Calculated properties

At the r²SCAN level, YMgIn (space group #189) shows a volume of the unit cell of 228.7 Å³ and a number of formula units Z of 3.